Task: estimate the r2SCAN result for Cs2Pb2Si4O11 (P1).
Answer: volume of the conventional unit cell 333.1 Å³ and number of formula units Z 1

Task: estimate the r2SCAN result for Cr2FeNi (Pmmm).
Answer: volume of the conventional unit cell 49.64 Å³ and number of formula units Z 1

Task: estimate the SevenNet-l3i5 (machine-learned potential) result for Pb4BiSbBr2 (P2/m).
Answer: volume of the conventional unit cell 282.3 Å³ and number of atoms in the cell 8

Task: estimate the PET-MAD-S 1.6 (machine-learned potential) result for yttrium sesquichloride (Y2Cl3) (C2/m).
Answer: volume of the conventional unit cell (Z = 4) 531.6 Å³

Q: What does r2SCAN give for VIrB (Pnma)?
A: The volume of the conventional unit cell (Z = 4) is 134.9 Å³ and the volume per atom is 11.24 Å³.

Task: estimate the LAK result for platinum(II) sulfide (PtS) (Fm-3m).
Answer: volume of the conventional unit cell (8 atoms) 132.1 Å³ and volume per atom 16.52 Å³

Q: What does r2SCAN give for AgMg2GaS4 (I-42m)?
A: The volume of the conventional unit cell is 353.8 Å³ and the number of formula units Z is 2.

Task: estimate the PBE result for PdNi3Ge2Si2 (Pm).
Answer: volume of the conventional unit cell 110.4 Å³ and number of formula units Z 1